Calculated properties

Compound, System, Theory, Remark, Result
amorphous ZrO2, "interstitial Ru, mean over sites", hybrid DFT (HSE06), this method failed its lab check; a learned potential made the glass, effective Hubbard correlation energy U of the defect in the +3 charge state 0.67 eV; effective Hubbard correlation energy U of the defect in the +2 charge state 1.09 eV; effective Hubbard correlation energy U of the defect in the +1 charge state 0.16 eV
non-crystalline Al₂MgO₄, "Cl interstitial defect (Clᵢ), mean over sites", hybrid DFT (HSE06), this method failed its lab check; a learned potential made the glass, effective Hubbard correlation energy U of the defect in the 0 charge state -0.41 eV
non-crystalline ZrSiO₄, "C replacing O (C_O), mean over sites", hybrid DFT (HSE06), this method failed its lab check; a learned potential made the glass, effective Hubbard correlation energy U of the defect in the +1 charge state 0.25 eV; effective Hubbard correlation energy U of the defect in the 0 charge state 0.48 eV; effective Hubbard correlation energy U of the defect in the -1 charge state 0.06 eV
non-crystalline HfSiO₄, "Pb replacing Hf (Pb_Hf), mean over sites", hybrid DFT (HSE06), this method failed its lab check; a learned potential made the glass, effective Hubbard correlation energy U of the defect in the -1 charge state -0.55 eV